Computed values

- ScMn6AlGe5 (space group P-6m2): r2SCAN shear modulus 82.8 GPa, Young's modulus 195 GPa, Poisson ratio 0.18, density 6.68 g/cm³, hydrostatic bulk modulus 100 GPa, universal anisotropy index 0.06
- Rb4Cu3Cl10 (space group I4/mmm): r2SCAN+rVV10 shear modulus 13.6 GPa, Young's modulus 36.1 GPa, Poisson ratio 0.33, density 3.61 g/cm³, hydrostatic bulk modulus 35.5 GPa, universal anisotropy index 0.85
- strontium palladium silver germanide (Sr₂Pd₄AgGe₃) (space group P4̄m2): r2SCAN shear modulus 21.9 GPa, Young's modulus 60.9 GPa, Poisson ratio 0.39, density 7.64 g/cm³, hydrostatic bulk modulus 91.6 GPa, universal anisotropy index 1.1